Formula  Space group  Functional  Remark  Result
AgPd2(PO4)2  Fddd  r2SCAN meta-GGA  without LO-TO splitting  maximum zone-center phonon frequency (no LO-TO splitting) 1047 cm⁻¹
Li3NbO4(100) (I-43m)/InP(100) (F-43m) stack, lattice match 2  -  r²SCAN+rVV10  -  ideal work of separation (W_sep) 0.601 J/m^2; shortest interatomic distance across the interface 2.20 Å; interface dipole Δ -1.00 eV